amorphous molybdenum-tungsten-boron (54 at.% Mo, 6 at.% W and 40 at.% B); r²SCAN (remark: a learned potential made the glass); vibrational entropy S_vib at 300 K 2.68 k_B per atom; E_ZPE 60.7 meV per atom